DFT results

Calculations on rhombohedral Sc4Co2Pd in R-3m with r2SCAN yield a Sc 3d partial density of states at the Fermi level per eV per Sc atom of 0.47, a Co 3d partial density of states at the Fermi level per eV per Co atom of 0.22 and a Pd 4d partial density of states at the Fermi level per eV per Pd atom of 0.052.

Calculations on V on Zr's site in Ba2ZrS4 in I4/mmm with r2SCAN+rVV10 with HSE06 band edges (remark: The perfect crystal gains by a distortion that a defect or a carrier set off in another calculation, so it is probably unstable at 0 K, and these numbers are for the undistorted form) yield a no-phonon line energy for electron trapping by the defect in charge state +1 of 0.74 eV, a lattice reorganization energy λ (e⁻ capture, initial q = +1) of 0.58 eV, an average phonon energy ⟨ħω⟩ for electron trapping at a defect of charge +1 of 34 meV, a lower limit on the Huang–Rhys factor for electron capture by a center of charge +1 of 17.3 and a classical electron capture barrier for charge state +1 of 0.01 eV.

Calculations on orthorhombic Cu2SiSeS2 in Imm2 with r2SCAN shifted to the HSE06 gap yield a computed absorption edge offset above Eg of 0.14 eV, a photon energy at which the direct absorption coefficient reaches 10 μm⁻¹ of 3.35 eV, an α at 589 nm (direct transitions only) of 5.5 per μm and an ideal solar cell efficiency for a 0.5 μm thick absorber with direct absorption only of 28.2 %.

Calculations on Tl2NpTe3 in C2/m with r2SCAN+rVV10 yield a Np-site μ_spin magnitude (incl. SOC) of 3.17 μB.

With r2SCAN with HSE06 band edges, we obtain for N incorporated on the Sb sublattice in half-Heusler NbRuSb in F-43m a free-to-bound emission linewidth at 300 K (hole capture in charge state -1) of 0.30 eV.

With r2SCAN, we obtain for BaCa2LaCu in P4/mmm a main component Vzz of the EFG tensor at Ba of 1.62 ×10²¹ V/m², a barium electric field gradient (EFG) asymmetry parameter of 0.00, a magnitude of the Ba quadrupole coupling constant of 9.27 MHz, a highest nuclear quadrupole resonance frequency of barium of 4.63 MHz, a main component Vzz of the EFG tensor at Ca of -4.60 ×10²¹ V/m² and a calcium electric field gradient (EFG) asymmetry parameter of 0.13.

Calculations on orthorhombic Sb2O3 in P2_12_12_1 with r2SCAN yield an energy separation ΔE to the next valence band of 0.00 eV.

With r2SCAN, we obtain for orthorhombic MnFeB2 in Pmn2_1 a dNN(B–B) of 1.78 Å, a NN Fe–B separation of 2.15 Å and a NN Mn–B separation of 2.16 Å.